{"formula": "Zn0.5Ni0.5WO4", "sg": "P2/c, no. 13", "case": "random mixed crystal", "xc": "r2SCAN+U", "site-averaged size of the atomic-sphere spin moment on nickel [μ_B]": 1.71}
{"formula": "Gd0.625Y0.375VO4", "sg": "I41/amd", "case": "random alloy", "xc": "r2SCAN meta-GGA", "site-averaged size of the atomic-sphere spin moment on gadolinium [μ_B]": 6.87}